First-principles data

Q: What does r²SCAN+rVV10 give for kyawthuite (BiSbO4)?
A: The largest acousto-optic figure of merit for longitudinal sound is 4.21 10⁻¹⁵ s³/kg, the largest Brillouin figure n⁷p²/ρv is 95.0 10⁻⁹ m² s/kg, the change of the mean refractive index with pressure is 2.93 10⁻³ per GPa and the largest stress-optic coefficient is 8.48 per TPa.